Computed values

## orthorhombic AgInPoSe (I212121, orthorhombic)
r2SCAN+rVV10 results
E_hull: 43 meV atom⁻¹
cohesive energy of the solid: 3.04 eV atom⁻¹
N(EF): 0.001 per eV per atom
bare electronic specific heat coefficient γ: 0.012 mJ/(mol K²)
D_calc: 6.72 g/cc
formation energy per atom including spin-orbit coupling: -0.265 eV atom⁻¹

## hexagonal Pd6Sn2Sb (P-62m, hexagonal)
r2SCAN meta-GGA results
E_hull: 0.0 meV atom⁻¹
cohesive energy of the solid: 4.24 eV atom⁻¹
N(EF): 0.22 per eV per atom
bare electronic specific heat coefficient γ: 4.68 mJ/(mol K²)
D_calc: 10.73 g/cc
formation energy per atom including spin-orbit coupling: -0.494 eV atom⁻¹

## tetragonal Rh2MnAl (P4/mmm, tetragonal)
r2SCAN meta-GGA results
E_hull: 15 meV atom⁻¹
cohesive energy of the solid: 5.26 eV atom⁻¹
N(EF): 0.43 per eV per atom
bare electronic specific heat coefficient γ: 4.08 mJ/(mol K²)
D_calc: 8.77 g/cc

## tetragonal VMo5Al2 (P-4m2, tetragonal)
r2SCAN meta-GGA results
E_hull: 0.0 meV atom⁻¹
cohesive energy of the solid: 5.27 eV atom⁻¹
N(EF): 0.30 per eV per atom
bare electronic specific heat coefficient γ: 5.68 mJ/(mol K²)
D_calc: 8.16 g/cc

## rhombohedral Ba2IrPdGa6 (R-3m, rhombohedral)
r2SCAN meta-GGA results
E_hull: 32 meV atom⁻¹
cohesive energy of the solid: 3.81 eV atom⁻¹
N(EF): 0.47 per eV per atom
bare electronic specific heat coefficient γ: 11.0 mJ/(mol K²)
D_calc: 7.36 g/cc
formation energy per atom including spin-orbit coupling: -0.573 eV atom⁻¹

## Co4Ni15Pt (P4/mmm)
r2SCAN meta-GGA results
E_hull: 24 meV atom⁻¹
cohesive energy of the solid: 4.72 eV atom⁻¹
N(EF): 1.05 per eV per atom
bare electronic specific heat coefficient γ: 49.4 mJ/(mol K²)
D_calc: 10 g/cc
formation energy per atom including spin-orbit coupling: -0.005 eV atom⁻¹

## CuNiCr4Se8 (F-43m)
r2SCAN meta-GGA results
E_hull: 2 meV atom⁻¹
cohesive energy of the solid: 3.75 eV atom⁻¹
N(EF): 0.36 per eV per atom
bare electronic specific heat coefficient γ: 12.0 mJ/(mol K²)
D_calc: 5.74 g/cc

## orthorhombic SrPt2Be2 (Fddd, orthorhombic)
r2SCAN meta-GGA results
E_hull: 0.0 meV atom⁻¹
cohesive energy of the solid: 4.97 eV atom⁻¹
N(EF): 0.09 per eV per atom
bare electronic specific heat coefficient γ: 1.10 mJ/(mol K²)
D_calc: 9.45 g/cc
formation energy per atom including spin-orbit coupling: -0.798 eV atom⁻¹

## rhombohedral Ca2N (dicalcium nitride) (R-3m, rhombohedral)
r2SCAN+rVV10 results
E_hull: 0.0 meV atom⁻¹
cohesive energy of the solid: 4.01 eV atom⁻¹
N(EF): 0.27 per eV per atom
bare electronic specific heat coefficient γ: 1.89 mJ/(mol K²)
D_calc: 2.20 g/cc

## orthorhombic V11Mo (Immm, orthorhombic)
r2SCAN meta-GGA results
E_hull: 14 meV atom⁻¹
cohesive energy of the solid: 4.78 eV atom⁻¹
N(EF): 1.38 per eV per atom
bare electronic specific heat coefficient γ: 38.9 mJ/(mol K²)
D_calc: 6.70 g/cc

## trigonal Bi2SbTe3 (P-3m1, trigonal)
r2SCAN+rVV10 results
E_hull: 56 meV atom⁻¹
cohesive energy of the solid: 2.73 eV atom⁻¹
N(EF): 0.019 per eV per atom
bare electronic specific heat coefficient γ: 0.24 mJ/(mol K²)
D_calc: 7.50 g/cc
formation energy per atom including spin-orbit coupling: -0.135 eV atom⁻¹

## tetragonal Ta2W2Ru (I4/mmm, tetragonal)
r2SCAN meta-GGA results
E_hull: 23 meV atom⁻¹
cohesive energy of the solid: 7.87 eV atom⁻¹
N(EF): 0.65 per eV per atom
bare electronic specific heat coefficient γ: 7.70 mJ/(mol K²)
D_calc: 17.02 g/cc
formation energy per atom including spin-orbit coupling: -0.244 eV atom⁻¹

## rhombohedral ScCu9Ga2 (R-3m, rhombohedral)
r2SCAN meta-GGA results
E_hull: 108 meV atom⁻¹
cohesive energy of the solid: 3.80 eV atom⁻¹
N(EF): 0.46 per eV per atom
bare electronic specific heat coefficient γ: 13.0 mJ/(mol K²)
D_calc: 7.88 g/cc

## monoclinic Rb3Sr2CeO6 (C2/m, monoclinic)
r2SCAN meta-GGA results
E_hull: 57 meV atom⁻¹
cohesive energy of the solid: 4.65 eV atom⁻¹
N(EF): 0.89 per eV per atom
bare electronic specific heat coefficient γ: 25.1 mJ/(mol K²)
D_calc: 4.87 g/cc

## La2RuC (Immm)
r2SCAN+rVV10 results
E_hull: 122 meV atom⁻¹
cohesive energy of the solid: 5.93 eV atom⁻¹
N(EF): 0.72 per eV per atom
bare electronic specific heat coefficient γ: 6.80 mJ/(mol K²)
D_calc: 6.19 g/cc

## monoclinic Ta3Nb3Pd2 (C2/m, monoclinic)
r2SCAN meta-GGA results
E_hull: 89 meV atom⁻¹
cohesive energy of the solid: 6.54 eV atom⁻¹
N(EF): 0.86 per eV per atom
bare electronic specific heat coefficient γ: 16.24 mJ/(mol K²)
D_calc: 12.44 g/cc
formation energy per atom including spin-orbit coupling: -0.120 eV atom⁻¹

## tetragonal La2Rh3AgGe4 (P-4m2, tetragonal)
r2SCAN meta-GGA results
E_hull: 70 meV atom⁻¹
cohesive energy of the solid: 5.04 eV atom⁻¹
N(EF): 0.63 per eV per atom
bare electronic specific heat coefficient γ: 14.9 mJ/(mol K²)
D_calc: 8.51 g/cc

## cubic NiPdCuSb (F-43m, cubic)
r2SCAN meta-GGA results
E_hull: 115 meV atom⁻¹
cohesive energy of the solid: 3.92 eV atom⁻¹
N(EF): 0.45 per eV per atom
bare electronic specific heat coefficient γ: 4.28 mJ/(mol K²)
D_calc: 10.07 g/cc
formation energy per atom including spin-orbit coupling: -0.114 eV atom⁻¹

## CaAg10In2 (Fmmm)
r2SCAN meta-GGA results
E_hull: 73 meV atom⁻¹
cohesive energy of the solid: 2.80 eV atom⁻¹
N(EF): 0.29 per eV per atom
bare electronic specific heat coefficient γ: 9.0 mJ/(mol K²)
D_calc: 8.70 g/cc

## tetragonal EuYPb6 (P4/mmm, tetragonal)
r2SCAN meta-GGA results
E_hull: 4 meV atom⁻¹
cohesive energy of the solid: 3.33 eV atom⁻¹
N(EF): 0.65 per eV per atom
bare electronic specific heat coefficient γ: 12.24 mJ/(mol K²)
D_calc: 10.51 g/cc
formation energy per atom including spin-orbit coupling: -0.455 eV atom⁻¹

## Y2Rh5Zn2Ga (P4/mbm)
r2SCAN meta-GGA results
E_hull: 69 meV atom⁻¹
cohesive energy of the solid: 4.79 eV atom⁻¹
N(EF): 0.53 per eV per atom
bare electronic specific heat coefficient γ: 12.5 mJ/(mol K²)
D_calc: 9.14 g/cc

## rhombohedral LaRh3 (R-3m, rhombohedral)
r2SCAN meta-GGA results
E_hull: 0.0 meV atom⁻¹
cohesive energy of the solid: 5.61 eV atom⁻¹
N(EF): 0.99 per eV per atom
bare electronic specific heat coefficient γ: 9.32 mJ/(mol K²)
D_calc: 10.28 g/cc

## tetragonal CrNi3Pt4 (I4/mmm, tetragonal)
r2SCAN meta-GGA results
E_hull: 21 meV atom⁻¹
cohesive energy of the solid: 5.23 eV atom⁻¹
N(EF): 0.98 per eV per atom
bare electronic specific heat coefficient γ: 18.48 mJ/(mol K²)
D_calc: 15.62 g/cc
formation energy per atom including spin-orbit coupling: -0.196 eV atom⁻¹

## Ba4NiPd (C2/c)
r2SCAN+rVV10 results
E_hull: 90 meV atom⁻¹
cohesive energy of the solid: 3.17 eV atom⁻¹
N(EF): 0.51 per eV per atom
bare electronic specific heat coefficient γ: 7.26 mJ/(mol K²)
D_calc: 4.66 g/cc

## tetragonal Hf3NbZn12 (P4/mmm, tetragonal)
r2SCAN meta-GGA results
E_hull: 21 meV atom⁻¹
cohesive energy of the solid: 2.91 eV atom⁻¹
N(EF): 0.53 per eV per atom
bare electronic specific heat coefficient γ: 20.0 mJ/(mol K²)
D_calc: 9.35 g/cc
formation energy per atom including spin-orbit coupling: -0.211 eV atom⁻¹

## rhombohedral Ag12Te6Se (R-3, rhombohedral)
r2SCAN meta-GGA results
E_hull: 46 meV atom⁻¹
cohesive energy of the solid: 2.72 eV atom⁻¹
N(EF): 0.46 per eV per atom
bare electronic specific heat coefficient γ: 20.5 mJ/(mol K²)
D_calc: 7.91 g/cc
formation energy per atom including spin-orbit coupling: -0.055 eV atom⁻¹

## Eu2TiF8 (C2/m)
r2SCAN meta-GGA results
E_hull: 0.0 meV atom⁻¹
cohesive energy of the solid: 5.48 eV atom⁻¹
N(EF): 0.90 per eV per atom
bare electronic specific heat coefficient γ: 23.4 mJ/(mol K²)
D_calc: 5.20 g/cc

## tetragonal Ag2MgAlS4 (I-4, tetragonal)
r2SCAN meta-GGA results
E_hull: 91 meV atom⁻¹
cohesive energy of the solid: 3.67 eV atom⁻¹
N(EF): 0.54 per eV per atom
bare electronic specific heat coefficient γ: 10.16 mJ/(mol K²)
D_calc: 3.71 g/cc

## hexagonal Sc7P3 (P63mc, hexagonal)
r2SCAN meta-GGA results
E_hull: 9 meV atom⁻¹
cohesive energy of the solid: 4.90 eV atom⁻¹
N(EF): 0.56 per eV per atom
bare electronic specific heat coefficient γ: 13.2 mJ/(mol K²)
D_calc: 3.42 g/cc

## CsTl2(CO3)2 (P-1)
r2SCAN meta-GGA results
E_hull: 50 meV atom⁻¹
cohesive energy of the solid: 4.73 eV atom⁻¹
N(EF): 0.14 per eV per atom
bare electronic specific heat coefficient γ: 3.7 mJ/(mol K²)
D_calc: 5.54 g/cc
formation energy per atom including spin-orbit coupling: -1.333 eV atom⁻¹

## triclinic Ni3Rh7 (P-1, triclinic)
r2SCAN meta-GGA results
E_hull: 37 meV atom⁻¹
cohesive energy of the solid: 5.17 eV atom⁻¹
N(EF): 1.24 per eV per atom
bare electronic specific heat coefficient γ: 29.2 mJ/(mol K²)
D_calc: 11.49 g/cc

## orthorhombic ZrTa3Ga2 (Fmm2, orthorhombic)
r2SCAN meta-GGA results
E_hull: 48 meV atom⁻¹
cohesive energy of the solid: 6.23 eV atom⁻¹
N(EF): 0.51 per eV per atom
bare electronic specific heat coefficient γ: 7.20 mJ/(mol K²)
D_calc: 12.25 g/cc
formation energy per atom including spin-orbit coupling: -0.357 eV atom⁻¹